First-principles data

Calculations on MoB-type WB with LDA yield an E_form of -0.42 eV atom⁻¹. Experiment gives it a formation enthalpy of -66.1 kJ/mol (tetragonal, 298 K).
Calculations on Cu4PtAl (space group F-43m) with GGA-PBEsol yield an E_form of -0.16 eV atom⁻¹.
Calculations on Au5Cd8 (space group I-43m) with r²SCAN yield an E_form of -0.16 eV atom⁻¹.
Calculations on Sr2BiNiO6 (space group I4/m) with r2SCAN+U yield an E_form of -1.94 eV atom⁻¹.
Calculations on Pt6Zn8Ga (space group R-3) with r²SCAN yield an E_form of -0.49 eV atom⁻¹.
Calculations on NaK5O2Se (space group P4/mmm) with r2SCAN+rVV10 yield an E_form of -1.22 eV atom⁻¹.
With r2SCAN+rVV10, we obtain for SnHf2CaS6 (space group C2/m) an E_form of -1.63 eV atom⁻¹.
With r²SCAN, we obtain for NaDySiO4 (space group Pnma) an E_form of -3.23 eV atom⁻¹.
With r2SCAN+rVV10, we obtain for a substitutionally disordered alloy of Pt0.762Hf0.238Se2 (space group P-3m1) an E_form of -0.67 eV atom⁻¹.
Calculations on Ce2HfN3 (space group P-3m1) with r²SCAN yield an E_form of -1.79 eV atom⁻¹.
Calculations on Sn3Lu5 (space group P6_3/mcm) with rev-vdW-DF2 yield an E_form of -0.67 eV atom⁻¹.
Calculations on Tl3YbCl6 (space group P21/c) with r2SCAN+rVV10 yield an E_form of -1.71 eV atom⁻¹.
Calculations on Al9Co8Ti13 (space group R3m) with r²SCAN yield an E_form of -0.50 eV atom⁻¹.
Calculations on Nb5ZrC4 (space group P3m1) with SCAN (remark: doubtful: it includes the strain energy of another functional's geometry) yield an E_form of -0.49 eV atom⁻¹.
With r²SCAN, we obtain for WFe4Pt5 (space group P4/mmm) an E_form of -0.31 eV atom⁻¹.
Calculations on InB3As4 (space group P-4m2) with MACE-MPA-0 (machine-learned potential) (remark: doubtful: it relaxed to a cell whose proportions differ from the given one's by over 8%) yield an E_form of 0.07 eV atom⁻¹.
With revTPSS, we obtain for wurtz-stannite CdCu2SiS4 an E_form of -0.44 eV atom⁻¹.
Calculations on GaIrRuFe (space group F-43m) with r²SCAN yield an E_form of -0.34 eV atom⁻¹.
Calculations on Zn16PdHf2 (space group R3m) with r²SCAN yield an E_form of -0.19 eV atom⁻¹.
With r²SCAN, we obtain for TiHfP2 (space group P-6m2) an E_form of -1.37 eV atom⁻¹.
Calculations on Ga2BiSb (space group P-4m2) (P-4m2 order with 33% unlike pairs) with GGA-PBEsol yield an E_form of -0.04 eV atom⁻¹.
Calculations on monazite-type CrPbO4 with HSE06, corrected for spin-orbit coupling yield an E_form of -1.37 eV atom⁻¹. Measurements on it find a formation enthalpy of -931 kJ/mol (298 K).
Calculations on Zn3BeSe4 (space group P-43m) with r2SCAN+D4 (remark: doubtful: it includes the strain energy of another functional's geometry) yield an E_form of -0.85 eV atom⁻¹.
Calculations on In6YSr5 (space group Immm) with r²SCAN yield an E_form of -0.55 eV atom⁻¹.
Calculations on AgPd6W (space group P4/mmm) with r²SCAN yield an E_form of -0.09 eV atom⁻¹.
Calculations on Al2ZnMo (space group I-4m2) with RPA@r2SCAN yield an E_form of -0.27 eV atom⁻¹.
Calculations on W4S6TeSe (space group P1) with LDA (remark: doubtful: it includes the strain energy of another functional's geometry) yield an E_form of -0.85 eV atom⁻¹.
Calculations on RhLaBN (space group P4/nmm) with rev-vdW-DF2 yield an E_form of -1.22 eV atom⁻¹.
Calculations on Ca2GaSbP (space group P21/m) with r2SCAN+rVV10 yield an E_form of -0.92 eV atom⁻¹.
With MS1, we obtain for ZrHf3C4 (space group P4/mmm) an E_form of -0.95 eV atom⁻¹.
With r²SCAN, we obtain for CaSc2Si2 (space group I4/mmm) an E_form of -0.55 eV atom⁻¹.
With r²SCAN, we obtain for filled beta-Mn-type Pt2Mo3N an E_form of -0.41 eV atom⁻¹.